Simulation summary

formula  space group  functional  isochoric heat capacity (50 K) [J/(mol K)]  isochoric heat capacity (100 K) [J/(mol K)]  isochoric heat capacity (200 K) [J/(mol K)]  isochoric heat capacity (298 K) [J/(mol K)]  isochoric heat capacity (600 K) [J/(mol K)]  isochoric heat capacity (1000 K) [J/(mol K)]  experiment
CaAsP  C2, monoclinic  DFT-r2SCAN  18.0  42.9  62.7  68.7  73.2  74.1  -
YF3  P-3c1, trigonal  DFT-r2SCAN  12.8  38.4  71.6  84.8  95.6  98.4  YF3 (orthorhombic, Pnma): heat capacity = 22.759 cal/(mol K) (298 K)
Sr3PbF8  I4/mmm  DFT-r2SCAN  61  160  248  274  293  296  -
Ba3MnSb2O6  P-3m1  r2SCAN+U  78  161  236  265  289  295  -
TlYTe2  R-3m, rhombohedral  r2SCAN+rVV10  60.0  85.2  95.6  98.0  99.2  99.6  -
HgInAsSe  R3m, rhombohedral  r2SCAN+rVV10  46.0  74.0  91.6  96.0  98.8  99.6  -
CaMgSe2  P4/mmm  DFT-r2SCAN  34.4  68.8  89.6  94.8  98.4  99.2  -
Fe5B2  Cmmm  DFT-r2SCAN  11.2  54.6  111.3  137.2  163.1  170.1  -
Cd2UO5  C2/c  DFT-r2SCAN  44.8  89.6  141.6  165.6  189.6  196.0  -
Sc3As2S  Immm, orthorhombic  DFT-r2SCAN  25.2  79.8  125.4  138.0  146.4  148.8  -
Sr3UO6  P2_1/c, monoclinic  DFT-r2SCAN  50  111  181  211  238  245  -
Ti3VN4  Pm-3m, cubic  DFT-r2SCAN  8.0  45.6  109.6  146.4  183.2  193.6  -
Cs3As2Cl9  P-3m1, trigonal  r2SCAN+rVV10  165  263  321  336  346  349  -
TaPd2  Immm  DFT-r2SCAN  25.5  53.7  68.4  71.7  74.1  74.7  -
MnGeSe3  R-3, rhombohedral  r2SCAN+rVV10  45.5  85.0  111.5  118.5  123.0  124.0  -
Zn2SnO4  Cmmm, orthorhombic  DFT-r2SCAN  24.5  60.2  109.2  135.8  163.1  170.1  -